First-principles data

Compound  Space group  Method  Result
Ba2Pd6InSb  R-3m, rhombohedral  DFT (r2SCAN)  Ba 5d projected DOS at the Fermi level (states/eV per Ba atom) 0.10; Pd 4d projected DOS at the Fermi level (states/eV per Pd atom) 0.18; In 5s projected DOS at the Fermi level (states/eV per In atom) 0.004; In 5p projected DOS at the Fermi level (states/eV per In atom) 0.12; Sb 5s projected DOS at the Fermi level (states/eV per Sb atom) 0.003; Sb 5p projected DOS at the Fermi level (states/eV per Sb atom) 0.45
CaIrPtAl2  P4/nmm  DFT (r2SCAN)  Ca 3d projected DOS at the Fermi level (states/eV per Ca atom) 0.25; Ir 5d projected DOS at the Fermi level (states/eV per Ir atom) 0.25; Pt 5d projected DOS at the Fermi level (states/eV per Pt atom) 0.19; Al 3p projected DOS at the Fermi level (states/eV per Al atom) 0.39
PdAs2  Pnnm, orthorhombic  DFT (r2SCAN)  Pd 4d projected DOS at the Fermi level (states/eV per Pd atom) 0.14; As 4s projected DOS at the Fermi level (states/eV per As atom) 0.038; As 4p projected DOS at the Fermi level (states/eV per As atom) 0.26
Pu3ICl7  P3m1, trigonal  r2SCAN+rVV10  Pu 6d projected DOS at the Fermi level (states/eV per Pu atom) 0.043; Pu 5f projected DOS at the Fermi level (states/eV per Pu atom) 2.48; I 5p projected DOS at the Fermi level (states/eV per I atom) 0.057; Cl 3p projected DOS at the Fermi level (states/eV per Cl atom) 0.032
Hf2NbFe  P4/mmm, tetragonal  DFT (r2SCAN)  Hf 5d projected DOS at the Fermi level (states/eV per Hf atom) 0.54; Nb 4d projected DOS at the Fermi level (states/eV per Nb atom) 0.91; Fe 3d projected DOS at the Fermi level (states/eV per Fe atom) 0.48
Gd5C6Cl3  C2/m, monoclinic  DFT (r2SCAN)  Gd 5d projected DOS at the Fermi level (states/eV per Gd atom) 0.36; Gd 4f projected DOS at the Fermi level (states/eV per Gd atom) 0.058; C 2p projected DOS at the Fermi level (states/eV per C atom) 0.18; Cl 3p projected DOS at the Fermi level (states/eV per Cl atom) 0.026
La3Pd7As4  C2/m, monoclinic  DFT (r2SCAN)  La 5d projected DOS at the Fermi level (states/eV per La atom) 0.20; La 4f projected DOS at the Fermi level (states/eV per La atom) 0.040; Pd 4d projected DOS at the Fermi level (states/eV per Pd atom) 0.25; As 4s projected DOS at the Fermi level (states/eV per As atom) 0.015; As 4p projected DOS at the Fermi level (states/eV per As atom) 0.33
YAg7Ga5  Imm2, orthorhombic  DFT (r2SCAN)  Y 4d projected DOS at the Fermi level (states/eV per Y atom) 0.89; Ag 4d projected DOS at the Fermi level (states/eV per Ag atom) 0.048; Ga 4s projected DOS at the Fermi level (states/eV per Ga atom) 0.065; Ga 4p projected DOS at the Fermi level (states/eV per Ga atom) 0.26
GdAl2Si2  P-3m1, trigonal  DFT (r2SCAN)  Gd 5d projected DOS at the Fermi level (states/eV per Gd atom) 0.78; Gd 4f projected DOS at the Fermi level (states/eV per Gd atom) 0.057; Al 3p projected DOS at the Fermi level (states/eV per Al atom) 0.14; Si 3p projected DOS at the Fermi level (states/eV per Si atom) 0.11
TiMn3Rh4  P4/mmm, tetragonal  DFT (r2SCAN)  Ti 3d projected DOS at the Fermi level (states/eV per Ti atom) 0.36; Mn 3d projected DOS at the Fermi level (states/eV per Mn atom) 0.36; Rh 4d projected DOS at the Fermi level (states/eV per Rh atom) 0.50
HfPdCu4  F-43m  DFT (r2SCAN)  Hf 5d projected DOS at the Fermi level (states/eV per Hf atom) 0.66; Pd 4d projected DOS at the Fermi level (states/eV per Pd atom) 0.089; Cu 3d projected DOS at the Fermi level (states/eV per Cu atom) 0.14
NbCoB  P21/m, monoclinic  DFT (r2SCAN)  Nb 4d projected DOS at the Fermi level (states/eV per Nb atom) 0.37; Co 3d projected DOS at the Fermi level (states/eV per Co atom) 0.68; B 2p projected DOS at the Fermi level (states/eV per B atom) 0.14